At the r2SCAN+U+rVV10 level, CsFeI4 in Ccce shows a net spin moment of 0.00 μB per atom.

According to r2SCAN+rVV10, O8P2W in P-3m1 has a m*_DOS (electrons) of 1.0 m_e, an effective density of states in the conduction band at 300 K of 2.6e+19 cm^-3, an energy offset of the second conduction band from the first of 0.34 eV, a hole effective mass of 11 m_e, a hole density-of-states effective mass of 26 m_e and an effective density of states at the valence band edge at 300 K of 3.3e+21 cm^-3.

According to r2SCAN meta-GGA, CuLaRhY in Amm2 (remark: metallic, and in good metals electrons carry most of the heat) has a K/G of 3.57, a longitudinal elastic wave velocity (v_l) of 3.73 km s⁻¹, a S-wave velocity V_S of 1.68 km s⁻¹, a v_m of 1.90 km s⁻¹, a T_Debye of 199 K and a minimum lattice thermal conductivity of 0.49 W/(m·K).

According to r2SCAN meta-GGA, V2Pd5Cu in Cmmm has a modulus of rigidity of 78 GPa and a Young's modulus E of 204 GPa.

According to r2SCAN meta-GGA, Nb2VAu in P4/mmm has a density ρ of 10.77 g/cm3, an average distance from each atom to its closest neighbor of 2.748 Å, a lattice parameter a of 3.241 Å, a lattice parameter c of 6.368 Å and a ⟨d_NN⟩ (Nb site, 14-fold coordination) of 2.977 Å.

According to r2SCAN+rVV10, glassy Ag23Te57Se20 (at.%) (remark: a learned potential made the glass) has a density ρ of 6.437 g/cm3, an elastic modulus of 30.051 GPa, an average CN of 3.659, an average bond length d_avg of 2.810 Å and a formation energy per atom of 0.047 eV atom⁻¹.

According to r2SCAN meta-GGA, the (10-1) La2O6PdZn surface in P2_1/c has a surface energy σ of 1.45 J/m2.

According to r2SCAN meta-GGA, NaSbZn in P4/nmm has a bulk elastic modulus of 34 GPa.

At the PBEsol+DMFT level, CoFe4Ga5 in P4/mmm shows a largest persistent d-electron local moment in the paramagnet of 0.752 μB, a maximum instantaneous local moment of a d shell of 1.835 μB and a quasiparticle mass enhancement 1/Z of 1.848.

According to r2SCAN meta-GGA, Au4Ga2LaMg in R-3m has a ħω_p of 5.24 eV, a square root of the mean-square Fermi velocity of 7.73 ×10⁵ m/s, a λ × ρ_0 of 14.6 ×10⁻¹⁶ Ω m², a lowest plasma frequency ω_p of 3.51 eV, a largest principal value of ω_p of 5.92 eV and a best-axis ρλ of 11.9 ×10⁻¹⁶ Ω m².

At the r2SCAN+rVV10 level, AuO6SbZn2 in P2_1/c shows a net spin moment of 0.00 μB per atom.

According to r2SCAN meta-GGA, HO6P2Tl in P-1 has an E_hull of 0.0 meV atom⁻¹, a cohesive energy of 4.76 eV atom⁻¹, a density ρ of 4.00 g/cm3 and a heat of formation with spin-orbit effects included of -1.919 eV atom⁻¹.

According to HSE06 hybrid DFT, BiCaIn in Pnma has a calculated E_g (with SOC) of 0.00 eV.

At the PET-OMAD-S (machine-learned potential) level, Sb3Ti2Zn in P-4m2 shows a Hill-averaged shear modulus G_H of 57.36 GPa, an E_VRH of 143.9 GPa, a C11 of 149.1 GPa, a C12 of 81.54 GPa, a C13 of 60.11 GPa and a C33 of 175.4 GPa.

At the r2SCAN meta-GGA level, Mo6Nb5Ta in Immm (-1.5% biaxial strain in the (100) plane) shows a cell volume per atom of 16.5 Å³ per atom.

According to r2SCAN meta-GGA, Sr2Sc2(B2O5)(BO3)2 in P-1 has a n(Sc 3d) per atom summed over filled states of 1.1, a VBM-referenced center of mass of the occupied Sc 3d partial DOS of -3.19 eV, a n(B 2p) per atom summed over filled states of 1.1, a VBM-referenced center of mass of the occupied B 2p partial DOS of -4.42 eV, a n(O 2p) per atom summed over filled states of 5.0 and a VBM-referenced center of mass of the occupied O 2p partial DOS of -2.71 eV.